| formula | symmetry | case | functional | remark | result |
|---|---|---|---|---|---|
| Ga3Pd2Sr4 | C2/m, No. 12 | - | r2SCAN meta-GGA | - | C44 18.8 GPa; C55 18.1 GPa; C66 25.7 GPa; C15 -2.1 GPa; C25 -4.5 GPa; C35 7.0 GPa |
| PdNa6Cl8 | Fm-3m, No. 225 | - | r2SCAN meta-GGA | - | Pd–Cl nearest-neighbor distance 2.56 angstrom; Na–Cl nearest-neighbor distance 2.79 angstrom |
| CoCs2At4 | P2_1/m, No. 11 | - | r2SCAN+rVV10 | - | electric field gradient Vzz at Co 0.74 ×10²¹ V/m²; EFG asymmetry parameter η at the Co site 0.36; magnitude of e²qQ/h at the Co site 7.54 MHz; highest Co NQR frequency 1.60 MHz |
| SnCdPb3S5 | R3m, No. 160 | uniaxially strained by +1% along [0001], zero transverse strain | r2SCAN meta-GGA | - | wavenumber of the lowest-lying optical phonon at the Brillouin zone centre (negative if imaginary) 19.60 1/cm |
| 1L WSi2N4/Al(110) | - | - | r2SCAN+rVV10 | - | unrelaxed work of adhesion 0.277 J m-2; monolayer–substrate separation 3.47 angstrom; contact work function 4.046 eV; change in vacuum level upon adsorption of the 2D material -0.355 eV |
| BiSbTe3 | R3m, No. 160 | V_Bi defect, under the most favorable growth conditions for the defect | r2SCAN+rVV10 with HSE06 band edges | further charges may be stable | formation energy in the +1 charge state with the Fermi level at the valence band maximum 0.98 eV; formation energy in the -3 charge state with the Fermi level at the valence band maximum 1.22 eV |
| GaCdAgTe3 | C222_1, No. 20 | (011) surface | r2SCAN+rVV10 | - | surface energy σ 0.39 J m-2 |
| Li4RhGeO6 | C2 | - | r2SCAN meta-GGA | - | average spin moment ms per Rh site including the moments it induces 1 μB |